formula  space group  method  result
Pd$_{3}$Ag  R$\bar{3}$m, #166  HSE  conventional cell volume (hexagonal axes, Z = 3) 186.2 Å³
Sc$_{2}$Co$_{3}$Cu$_{4}$  Fmmm, #69  GGA-PBEsol  unit cell volume (36 atoms) 461.6 Å³
stannite Cu$_{2}$ZnGeSe$_{4}$  -  GGA-PBE  unit cell volume 362.2 Å³; number of formula units Z 2
W$_{2}$Mo$_{2}$Te$_{3}$SSe$_{4}$  Pm, #6  PET-OMAD-S+D3(BJ) (machine-learned potential)  unit-cell volume 239.9 Å³; number of formula units Z 1